Simulation summary

- potassium dithionate (K2S2O6) in No. 150: r2SCAN energy above the ground-state hull 27 meV per atom, atomization energy per atom 4.24 eV atom⁻¹, ρ 2.28 g cm⁻³; vs experiment: density 2.27 g/cm³ (hexagonal)
- AgCr2Te4 in No. 227: r2SCAN heat of formation -0.38 eV atom⁻¹
- LiGaRh4O8 in No. 216: r2SCAN electron polaron coupling constant α 0.540, electron polaron binding energy Ep 40 meV, electron polaron mass 0.62 m0, Frohlich coupling strength for holes 1.33, hole polaron binding energy 99 meV, mean longitudinal optical phonon energy 73 meV
- Cu4ZrSe4 in No. 121: r2SCAN calculated lowest direct bandgap 1.64 eV
- LiSb(BO3)2 in P21/c: r2SCAN number of electrons in occupied 2p states per O atom 5.0, occupied O 2p band centre relative to the VBM -2.86 eV
- TiCo6Si5 in No. 65, under an applied pressure of 1.5 GPa: r2SCAN (remark: doubtful) cell volume per atom 10.8 Å³/atom
- In5As3S3 in Pmm2, holes: HSE06 + spin-orbit coupling max. power factor/τ (T = 300 K) 6.0 ×10¹⁰ W/(m K² s), max. power factor/τ (T = 600 K) 12 ×10¹⁰ W/(m K² s), max. power factor/τ (T = 900 K) 16 ×10¹⁰ W/(m K² s)
- ZnF2(101)/ZnPtF6(01-12) interface: r2SCAN+rVV10 interfacial work of separation 0.792 J/m^2, shortest interfacial contact distance 1.99 angstrom, interfacial dipole -1.07 eV
- SiO2(amorphous)/HfO2(largely crystalline) with a layer of 75% Ca–25% Sn mixed oxide: r2SCAN with HSE06's opening (remark: a learned potential made the glass) calculated VBM-to-CBM gap of the slab 4.291 eV
- Co2Zn in C2/m: r2SCAN number of electrons in occupied 3d states per Co atom 7.9, occupied Co 3d band center relative to the Fermi level -2.55 eV, number of electrons in occupied 3d states per Zn atom 10, occupied Zn 3d band center relative to the Fermi level -7.75 eV
- MgO(100)/cubic CdS(100) stack: r2SCAN+rVV10 with HSE06 band edges valence band offset ΔEv (positive if lower in CdS) -0.711 eV, conduction band offset ΔEc (positive if lower in CdS) 3.87 eV
- Gd2GaSbO7 in No. 74: HSE06 calculated lowest direct bandgap 4.23 eV, calculated energy gap including spin-orbit interaction 4.23 eV
- Ba2HfSe2S2 in I4/mmm, Se on S's site, in the growth that favours it most: r2SCAN+rVV10 with HSE06 band edges (remark: further charges may be stable) defect formation energy E^f for a mid-gap Fermi level 0.30 eV
- Ta5Ru6Rh in Immm: r2SCAN number of electrons in occupied 5d states per Ta atom 3.7, occupied Ta 5d band center relative to the Fermi level -3.49 eV, number of electrons in occupied 4d states per Ru atom 7.3, occupied Ru 4d band center relative to the Fermi level -3.16 eV, number of electrons in occupied 4d states per Rh atom 8.2, occupied Rh 4d band center relative to the Fermi level -2.96 eV
- Sc6Ru5In in No. 71: r2SCAN width of the energy range where the principal components of Re ε differ in sign 0.00 eV, average interband contribution to Im(ε) in the 800–2500 nm range 43
- PbCl4 in C2/c: r2SCAN+rVV10 elastic modulus c11 18.8 GPa, elastic modulus c12 7.2 GPa, elastic modulus c13 4.4 GPa, elastic modulus c22 13.5 GPa, elastic modulus c23 7.5 GPa, elastic modulus c33 17.3 GPa
- alpha-KNO3 in Pnma: r2SCAN hole effective mass along b 3.8 m0, hole effective mass along [001] 6.2 m0, hole effective mass along [100] 42 m0
- ordered Ni3Ga1.5Al0.5 in No. 11: r2SCAN heat of formation -0.38 eV atom⁻¹
- CaIrF6 in R-3: r2SCAN + spin-orbit coupling MAE density -9.34 MJ/m³, magneto-crystalline anisotropy energy E_MCA -7.0 meV per magnetic atom, spin magnetization 0.10 T
- HfRh6Zn5 in No. 65: r2SCAN Hf 5d projected DOS at the Fermi level (states/eV per Hf atom) 0.19, Rh 4d projected DOS at the Fermi level (states/eV per Rh atom) 0.50, Zn 3d projected DOS at the Fermi level (states/eV per Zn atom) 0.013
- Ti5NbAl4 in P4/mmm: r2SCAN ρ × λ (worst axis) 118 ×10⁻¹⁶ Ω m², transport spin polarisation -2 %
- CrS2 in P-3m1: r2SCAN + spin-orbit coupling magneto-crystalline anisotropy energy E_MCA -0.013 meV per magnetic atom, spin magnetization 0.48 T
- Mg2AsN3 in No. 36, p-type conduction: r2SCAN + spin-orbit coupling 900 K Seebeck coefficient when doped to 1e+18 carriers per cubic centimeter 800 uV/K, 900 K Seebeck coefficient when doped to 1e+19 carriers per cubic centimeter 601 uV/K, 900 K Seebeck coefficient when doped to 1e+20 carriers per cubic centimeter 404 uV/K, 900 K Seebeck coefficient when doped to 1e+21 carriers per cubic centimeter 214 uV/K
- Na2S(111)/LaNbO4(22-1) stack: r2SCAN+rVV10 with HSE06 band edges valence band offset ΔEv (positive if lower in LaNbO4) 2.13 eV, conduction band offset ΔEc (positive if lower in LaNbO4) 0.459 eV
- Co5CrO12 in No. 2: r2SCAN+U+rVV10 elastic modulus c24 0.2 GPa, elastic modulus c25 5.7 GPa, elastic modulus c26 -9.6 GPa, elastic modulus c34 0.0 GPa, elastic modulus c35 0.0 GPa, elastic modulus c36 -1.6 GPa
- TaMo in Cmmm, (010) surface: r2SCAN surface energy γ 2.94 J/m^2
- Mg6Pd2Sn in Immm: r2SCAN first-neighbor distance r(Mg–Pd) 2.59 angstrom, first-neighbor distance r(Pd–Sn) 2.78 angstrom, first-neighbor distance r(Mg–Sn) 3.00 angstrom
- Mg6Pd2Ga in No. 71: r2SCAN first-neighbor distance r(Mg–Pd) 2.58 angstrom, first-neighbor distance r(Pd–Ga) 2.65 angstrom, first-neighbor distance r(Mg–Ga) 2.89 angstrom
- FrTl2F7 in No. 65, point defect F_i (q = 0), 30-atom supercell, referenced to the pure elements: PBEsol ΔEf 0.86 eV
- AsS2 in P21, Se on S's site, site 2a at 0.4 0.82 0.25: r2SCAN+rVV10 with HSE06 band edges E(0/-2) - E_VBM 1.82 eV, E_CBM - E(0/-2) 0.24 eV
- CsMn2P2 in I4/mmm: r2SCAN bulk modulus K 31 GPa
- ordered SnSSe0.5Te0.5 in No. 156, [1-100] axis strained uniaxially by +0.5%: r2SCAN+D3(BJ) lowest zone-center optical phonon frequency (negative if imaginary) 23.03 cm^-1